MACE-MPA-0 (machine-learned potential) run on V4ZnAlC2 in #38 finished: cell volume (16 atoms) = 195.4 Å³
r²SCAN run on La5Ir2 in #15 finished: unit cell volume = 856.5 Å³, number of formula units Z = 4
r²SCAN run on NiMn2FeO6 in #146 finished: volume of the conventional unit cell (hexagonal axes, 30 atoms) = 287.7 Å³, volume per atom = 9.590 Å³
PET-MAD-S 1.6 (machine-learned potential) run on Nb5W in #12 finished: cell volume V = 213.2 Å³, number of formula units Z = 2